Q: What does r2SCAN+D3(BJ) give for orthorhombic Mg2GeO4 in Imma, orthorhombic?
A: The unit cell volume is 567.5 Å³ and the number of formula units Z is 8.